Crystal  Space group  Functional  Nearest neighbours (Cu–Al) [Å]  Nearest neighbours (Al–Al) [Å]  Nearest neighbours (La–Al) [Å]
La2CuAl7  P4mm  r2SCAN  2.42  2.56  3.23